Task: estimate the r2SCAN result for Ga3RuSr2 (P6_3/mmc).
Answer: plasma frequency 3.02 eV, rms Fermi velocity 3.66 ×10⁵ m/s, resistivity times mean free path 21.3 ×10⁻¹⁶ Ω m², lowest plasma frequency 2.84 eV, highest plasma frequency 3.11 eV and resistivity times mean free path along best axis 21.2 ×10⁻¹⁶ Ω m²

Q: What does r2SCAN give for CuInLiY (F-43m)?
A: The plasma frequency is 1.69 eV, the rms Fermi velocity is 3.52 ×10⁵ m/s and the resistivity times mean free path is 62.5 ×10⁻¹⁶ Ω m².

Task: estimate the r2SCAN+rVV10 result for La4ScTe7 (Cm).
Answer: plasma frequency 1.58 eV, rms Fermi velocity 4.25 ×10⁵ m/s, resistivity times mean free path 86.0 ×10⁻¹⁶ Ω m², lowest plasma frequency 0.65 eV, highest plasma frequency 2.46 eV and resistivity times mean free path along best axis 37.1 ×10⁻¹⁶ Ω m²

Q: What does r2SCAN give for Zr2AuN (Cmcm)?
A: The plasma frequency is 3.21 eV, the rms Fermi velocity is 5.02 ×10⁵ m/s, the resistivity times mean free path is 25.0 ×10⁻¹⁶ Ω m², the lowest plasma frequency is 2.59 eV, the highest plasma frequency is 3.83 eV and the resistivity times mean free path along best axis is 18.3 ×10⁻¹⁶ Ω m².

Q: What does r2SCAN give for Ag8AuF6 (P-3)?
A: The plasma frequency is 2.72 eV, the rms Fermi velocity is 6.22 ×10⁵ m/s, the resistivity times mean free path is 42.1 ×10⁻¹⁶ Ω m², the lowest plasma frequency is 0.38 eV, the highest plasma frequency is 3.31 eV and the resistivity times mean free path along best axis is 28.3 ×10⁻¹⁶ Ω m².

Q: What does r2SCAN give for AsPt3Sr (P4mm)?
A: The plasma frequency is 4.69 eV, the rms Fermi velocity is 5.03 ×10⁵ m/s, the resistivity times mean free path is 13.1 ×10⁻¹⁶ Ω m², the lowest plasma frequency is 4.17 eV, the highest plasma frequency is 5.59 eV and the resistivity times mean free path along best axis is 10.3 ×10⁻¹⁶ Ω m².

Task: estimate the r2SCAN result for Pa8S17Ti (C2/m).
Answer: plasma frequency 0.33 eV, rms Fermi velocity 0.67 ×10⁵ m/s, resistivity times mean free path 332 ×10⁻¹⁶ Ω m², lowest plasma frequency 0.20 eV, highest plasma frequency 0.42 eV and resistivity times mean free path along best axis 211 ×10⁻¹⁶ Ω m²

Q: What does r2SCAN give for LaCr2P2 (I4/mmm)?
A: The plasma frequency is 2.59 eV, the rms Fermi velocity is 3.02 ×10⁵ m/s, the resistivity times mean free path is 25.3 ×10⁻¹⁶ Ω m², the lowest plasma frequency is 1.44 eV, the highest plasma frequency is 3.00 eV and the resistivity times mean free path along best axis is 19.2 ×10⁻¹⁶ Ω m².